We ran HSE06 on the O self-interstitial (O_i) in monoclinic GeSi2O6 (space group C2/c) and found that its (+1/0) level relative to the valence band maximum is 1.25 eV, its (+1/0) level's depth below the conduction band minimum is 5.38 eV, its (0/−1) level relative to the valence band maximum is 3.94 eV, its (0/−1) level's depth below the conduction band minimum is 2.69 eV, its (−1/−2) level relative to the valence band maximum is 4.30 eV and its (−1/−2) level's depth below the conduction band minimum is 2.33 eV. When orthorhombic Cs3ReO5 (space group Cmcm) is calculated with r2SCAN, the Fröhlich coupling constant α for electrons is 7.37, the hole Fröhlich coupling constant is 25.2 and the ⟨ħω_LO⟩ is 29 meV. When amorphous Si70N30 at 2.450 g/cm³ is calculated with r2SCAN (remark: a learned potential made the glass), the static relative permittivity is 13.460. We ran PBEsol on CuAl7 (space group Fm-3m) and found that its density of states N(E) averaged over approximately EF ± 0.2 eV is 0.313 states/eV per atom. We ran diffusion Monte Carlo on cohesion (with LDA's fixed nodes) on olivine-type Mg2SiS4 and found that its DMC atomization energy per atom is 4.17 eV per atom. We ran r2SCAN on Sc 2p in hexagonal ScAuGe (space group P6_3mc) (reference: scandium, in space group 194) and found that its EB referred to the Fermi level is 399.50 eV, its core-level shift is 1.20 eV, its initial-state shift is 1.31 eV and its final-state contribution to the CLS is -0.11 eV. When rhombohedral Ca3MoO6 (space group R-3) is calculated with r2SCAN, the mh* (Fröhlich model) is 7.2 m0 and the electron Fröhlich mass is 2.3 m0. We ran r2SCAN on tetragonal La2Ni3AlSi4 (space group P-4m2) and found that its abs(CQ) for Al is 5.17 MHz and its highest NQR transition frequency for Al is 1.55 MHz. We ran PBEsol+DMFT on rhombohedral VSeS (space group R-3m) and found that its largest persistent d-electron local moment in the paramagnet is 0.481 μ_B, its largest equal-time local magnetic moment of any d shell is 1.904 μ_B and its ratio of the quasiparticle effective mass to the band mass is 1.455. We ran r2SCAN+rVV10 on monoclinic Li2CaNpTe4 (space group P2/m) and found that its electron DOS effective mass is 3.4 m0, its effective DOS Nc (T = 300 K) is 1.6e+20 per cm³, its separation between the lowest conduction band and the next one of the same spin is 0.02 eV, its mh* is 1.1 m0, its hole density-of-states effective mass is 3.4 m0 and its effective valence band density of states (300 K) is 1.6e+20 per cm³. When cubic NbVF6 (space group Fm-3m) is calculated with r2SCAN+U, the E above hull is 11 meV per atom and the crystallographic density Dx is 3.26 g/cm³. We ran r2SCAN on hexagonal Y3Mg3PtCuGa (space group P-6) and found that its average Bader volume per Y atom is 17.4 Å3, its average Bader volume per Mg atom is 8.4 Å3, its average Bader volume per Pt atom is 39.8 Å3, its average Bader volume per Cu atom is 40.3 Å3 and its average Bader volume per Ga atom is 38.3 Å3. When tetragonal TlCuSe (space group P4/nmm) is calculated with r2SCAN+rVV10, the hydrostatic bulk modulus is 34.7 GPa. When trigonal Ba3Bi2WO9 (space group P-3c1) is calculated with r2SCAN, the zz component of the Bi electric-field-gradient tensor in its principal axis system is -16.4 ×10²¹ V/m², the EFG asymmetry (Bi) is 0.00, the abs(CQ) for Bi is 167 MHz, the highest NQR transition frequency for Bi is 27.8 MHz, the zz component of the W electric-field-gradient tensor in its principal axis system is 1.27 ×10²¹ V/m² and the EFG asymmetry (W) is 0.00. We ran HSE06+SOC on mobile electrons in trigonal La2TeS2 (space group P-3m1) and found that its Seebeck coefficient (1e+18 cm⁻³ doping, 900 K) is -634 μV/K, its Seebeck coefficient (1e+19 cm⁻³ doping, 900 K) is -437 μV/K, its Seebeck coefficient (1e+20 cm⁻³ doping, 900 K) is -247 μV/K and its Seebeck coefficient (1e+21 cm⁻³ doping, 900 K) is -106 μV/K. When rhombohedral Y3MgIr8 (space group R3m) is calculated with r2SCAN, the reflectivity for light of wavelength 450 nm is 69 %, the reflectivity for light of wavelength 550 nm is 69 %, the reflectivity for light of wavelength 633 nm is 70 % and the reflectivity for light of wavelength 650 nm is 69 %.